Simulation summary

CsRb3Se2 [P-4m2]
functional: GGA-PBEsol
remark: without LO-TO splitting
highest phonon wavenumber at q = 0 (without LO–TO splitting): 107 1/cm

Sc6Mg2N [Fm-3m]
functional: GGA-PBEsol
remark: without LO-TO splitting
highest phonon wavenumber at q = 0 (without LO–TO splitting): 415 1/cm